DFT results

HSE06 hybrid DFT gives BaRu2Xe5F22 (Fmmm) a calculated Eg^dir of 3.38 eV.
HSE06 hybrid DFT gives RbUSbO6 (Imma) a calculated Eg^dir of 3.33 eV, a calculated electronic band gap Eg with SOC included of 3.22 eV and a calculated minimum direct band gap with spin-orbit coupling of 3.22 eV.
HSE06 hybrid DFT gives C18H14Cl2OTi (P-1) a calculated Eg^dir of 3.25 eV and a calculated electronic band gap Eg with SOC included of 3.23 eV.
r²SCAN+U gives NiCrO4 (Cmcm) a calculated Eg^dir of 2.22 eV.
GW (G0W0 from r²SCAN) gives Y2WO6 (P2_12_12_1) a calculated Eg^dir of 5.47 eV, a renormalisation factor Z at the valence-band maximum of 0.76, a quasiparticle renormalization factor Z at the CBM of 0.80, a calculated electronic band gap Eg with SOC included of 5.39 eV and a calculated minimum direct band gap with spin-orbit coupling of 5.39 eV.
HSE06 hybrid DFT gives BaCaFe4O7 (Cc) a calculated Eg^dir of 2.08 eV.
HSE06 hybrid DFT predicts that LaCuW2O8 (P-1) has a calculated Eg^dir of 2.85 eV, a calculated electronic band gap Eg with SOC included of 2.63 eV and a calculated minimum direct band gap with spin-orbit coupling of 2.81 eV.
HSE06 hybrid DFT gives ZnInO(PO4) (Pnnm) a calculated Eg^dir of 4.23 eV.
HSE06 hybrid DFT predicts that Sr4PbPt4O11 (P-1) has a calculated Eg^dir of 1.81 eV, a calculated electronic band gap Eg with SOC included of 1.69 eV and a calculated minimum direct band gap with spin-orbit coupling of 1.69 eV.
HSE06 hybrid DFT predicts that KTlGe2Te3 (P2_13) has a calculated Eg^dir of 1.75 eV and a calculated electronic band gap Eg with SOC included of 1.42 eV.
HSE06 hybrid DFT gives Na2CrHfS4 (P2/m) a calculated Eg^dir of 0.94 eV.
HSE06 hybrid DFT gives KLi(NH2)2 (Pnma) a calculated Eg^dir of 4.14 eV and a calculated electronic band gap Eg with SOC included of 4.14 eV.
HSE06 hybrid DFT predicts that K3Pu(BO3)2 (C2/m) has a calculated Eg^dir of 2.97 eV.
HSE06 hybrid DFT gives Ca4N2BrF (Pm) a calculated Eg^dir of 2.75 eV.
HSE06 hybrid DFT gives breyite (CaSiO3) (P-1) a calculated Eg^dir of 6.59 eV and a calculated electronic band gap Eg with SOC included of 6.59 eV.
HSE06 hybrid DFT gives Cs6H2ClF3 (C2/m) a calculated Eg^dir of 4.54 eV and a calculated electronic band gap Eg with SOC included of 4.46 eV.